{"formula": "CdS3Zn2", "sg": "C2221", "xc": "r2SCAN", "cell volume (Z = 4) [Å³]": 511.7}
{"formula": "Na5PS", "sg": "P4/mmm", "xc": "BEEF-vdW", "volume of the conventional unit cell [Å³]": 157.8, "number of atoms in the cell": 7}
{"formula": "CGeSi2", "sg": "P-4m2", "xc": "GFN1-xTB (tight binding)", "cell volume (4 atoms) [Å³]": 65.23, "volume per atom [Å³]": 16.31}
{"formula": "Mn2NbSn", "sg": "F-43m", "xc": "r2SCAN", "unit-cell volume (Z = 4) [Å³]": 278.1, "volume per atom [Å³]": 17.38}
{"formula": "AgCa2Pt3", "sg": "R-3m", "xc": "optB86b-vdW", "volume of the unit cell (hexagonal axes, 18 atoms) [Å³]": 346.0}
{"formula": "Ca3Ga2In3Pd", "sg": "P-62m", "xc": "r2SCAN", "cell volume [Å³]": 209.2, "number of formula units Z": 1}
{"formula": "AuGaLaZn2", "sg": "I-4m2", "xc": "r2SCAN", "conventional cell volume [Å³]": 201.4, "number of atoms in the cell": 10}
{"formula": "A15 AuNb3", "xc": "PBE", "unit-cell volume (8 atoms) [Å³]": 143.6}
{"formula": "O9Ti3Y2", "sg": "P212121", "xc": "r2SCAN", "volume of the conventional unit cell [Å³]": 656.3, "number of formula units Z": 4}
{"formula": "Er2Ni2Sc", "sg": "R-3", "xc": "r2SCAN", "volume of the conventional unit cell (hexagonal axes, Z = 9) [Å³]": 907.7, "volume per atom [Å³]": 20.17}
{"formula": "WMoTe4", "sg": "P-6m2", "xc": "LDA+SOC", "cell volume V (6 atoms) [Å³]": 144.2}
{"formula": "LaO3", "sg": "Cmcm", "xc": "r2SCAN", "cell volume V [Å³]": 215.4, "number of formula units Z": 4}
{"formula": "AcBa2CuSe4", "sg": "Cmc21", "xc": "r2SCAN+rVV10", "unit-cell volume [Å³]": 992.3, "number of formula units Z": 4}
{"formula": "Ge(AsO4)(OH)·H2O", "sg": "P-1", "xc": "r2SCAN+rVV10", "unit cell volume [Å³]": 219.1, "number of atoms in the cell": 22}
{"formula": "MoN2W2Zr", "sg": "P4mm", "xc": "r2SCAN+rVV10", "unit cell volume (6 atoms) [Å³]": 76.85, "volume per atom [Å³]": 12.81}
{"formula": "KP6Rb", "sg": "P4/nbm", "xc": "HSE06", "volume of the conventional unit cell (16 atoms) [Å³]": 537.5}